Calculated properties

formula	space group	method	result
orthorhombic YPdP	Pnma, orthorhombic	DFT-r2SCAN	interband contribution to ε_2 at 3 eV 14; interband contribution to ε_2 at 5 eV 8.0
orthorhombic Hf₃Cu₄Ge₄	Immm, orthorhombic	DFT-r2SCAN	interband contribution to ε_2 at 3 eV 21; interband contribution to ε_2 at 5 eV 11
orthorhombic Ca₂CuGe₆	Amm2, orthorhombic	DFT-r2SCAN	interband contribution to ε_2 at 0.5 eV 68; interband contribution to ε_2 at 0.75 eV 39; interband contribution to ε_2 at 1 eV 26; interband contribution to ε_2 at 1.25 eV 27; interband contribution to ε_2 at 1.5 eV 22; interband contribution to ε_2 at 2 eV 14
NiAs-type FeN	-	DFT-r2SCAN	interband contribution to ε_2 at 0.5 eV 80; interband contribution to ε_2 at 0.75 eV 59; interband contribution to ε_2 at 1 eV 43; interband contribution to ε_2 at 1.25 eV 33; interband contribution to ε_2 at 1.5 eV 31; interband contribution to ε_2 at 2 eV 21
Zr5Fe4Zn	P4/mmm	DFT-r2SCAN	interband contribution to ε_2 at 3 eV 19; interband contribution to ε_2 at 5 eV 11
cubic W₂Ni₂₁B₆	Fm-3m, cubic	DFT-r2SCAN	interband contribution to ε_2 at 3 eV 15; interband contribution to ε_2 at 5 eV 7.7
LaYAu2	P4/mmm	DFT-r2SCAN	interband contribution to ε_2 at 0.5 eV 64; interband contribution to ε_2 at 0.75 eV 52; interband contribution to ε_2 at 1 eV 32; interband contribution to ε_2 at 1.25 eV 18; interband contribution to ε_2 at 1.5 eV 12; interband contribution to ε_2 at 2 eV 13
tetragonal CaZn₂Ge₂	P4/nmm, tetragonal	DFT-r2SCAN	interband contribution to ε_2 at 3 eV 22; interband contribution to ε_2 at 5 eV 6.7
tetragonal Nb₂Ru₅SnB₂	P4/mbm, tetragonal	DFT-r2SCAN	interband contribution to ε_2 at 0.5 eV 34; interband contribution to ε_2 at 0.75 eV 7.2; interband contribution to ε_2 at 1 eV 12; interband contribution to ε_2 at 1.25 eV 22; interband contribution to ε_2 at 1.5 eV 27; interband contribution to ε_2 at 2 eV 29
Ti4SbN2S	P-6m2	DFT-r2SCAN	interband contribution to ε_2 at 0.5 eV 29; interband contribution to ε_2 at 0.75 eV 47; interband contribution to ε_2 at 1 eV 46; interband contribution to ε_2 at 1.25 eV 41; interband contribution to ε_2 at 1.5 eV 26; interband contribution to ε_2 at 2 eV 19
monoclinic Zr₃CoZn	C2/m, monoclinic	DFT-r2SCAN	interband contribution to ε_2 at 3 eV 14; interband contribution to ε_2 at 5 eV 8.0
orthorhombic Y₃PSe₂	Immm, orthorhombic	DFT-r2SCAN	interband contribution to ε_2 at 0.5 eV 28; interband contribution to ε_2 at 0.75 eV 5.0; interband contribution to ε_2 at 1 eV 8.5; interband contribution to ε_2 at 1.25 eV 7.8; interband contribution to ε_2 at 1.5 eV 3.7; interband contribution to ε_2 at 2 eV 1.9